PBEsol run on CdHgSe2 (P3m1) finished: cell volume V = 343.9 Å³, number of formula units Z = 3
SCAN run on AuCu3-type Tl3Y finished: volume of the conventional unit cell (4 atoms) = 103.4 Å³
LDA run on HfPt2S6 (P-31m) finished: cell volume V (Z = 1) = 176.2 Å³
PBEsol run on Ag (Fm-3m) finished: cell volume V = 66.53 Å³, number of atoms in the cell = 4, volume per atom = 16.63 Å³
PBEsol run on Au2BaTe4Ti (I222) finished: unit cell volume = 500.9 Å³, number of formula units Z = 2
r2SCAN run on Ga2Ge2O7 (C2/c) finished: unit cell volume (Z = 4) = 531.8 Å³, volume per atom = 12.09 Å³
MACE-MPA-0 (machine-learned potential) run on Al2CaMgPt2 (P-3m1) finished: unit cell volume = 116.4 Å³, number of formula units Z = 1
PBE+D3(BJ) run on B3InN2P2 (P3m1) finished: cell volume V (Z = 1) = 101.1 Å³
r2SCAN run on MgCN2 (R-3m) finished: unit cell volume (hexagonal axes) = 129.6 Å³, number of atoms in the cell = 12
RPBE run on Mo (Im-3m) finished: unit cell volume = 31.92 Å³, number of atoms in the cell = 2, volume per atom = 15.96 Å³
MACE-MPA-0 (machine-learned potential) run on VO2 (P21/c) finished: cell volume = 116.5 Å³, number of formula units Z = 4
r2SCAN run on C2Cs2Pt (P-3m1) finished: cell volume V = 149.2 Å³, number of formula units Z = 1, volume per atom = 29.84 Å³